Calculated properties

Crystal, Symmetry, System, experiment, Functional, Remark, B_0 [GPa]
TlMn2F6, No. 225, -, -, r2SCAN, -, 94
Th, No. 225, no spin, "Th (fcc, Fm-3m): bulk modulus 57.7 GPa", r2SCAN, -, 56
Th5Bi3, No. 193, -, -, PET-OMat-S (machine-learned potential), doubtful: the cell is unstable against strain in DFT, 72
RbCuSb2Te4, Cmcm, -, -, r2SCAN+rVV10, -, 34
LiU6Be2, No. 191, -, -, r2SCAN, -, 163
GaPO4, No. 82, -, -, r2SCAN, -, 26
GdBiNb2O8, C2, -, -, r2SCAN, -, 138
LaPdSn, P-62m, -, -, r2SCAN, -, 88
NiBe, No. 227, -, -, r2SCAN, -, 188
CaGeP2S6, No. 4, -, -, r2SCAN+rVV10, -, 29
ScReZn, No. 63, -, -, r2SCAN, -, 157
cassiterite (SnO2), -, -, "bulk modulus 203 GPa (polycrystal, 293 K, adiabatic)", PBEsol, -, 190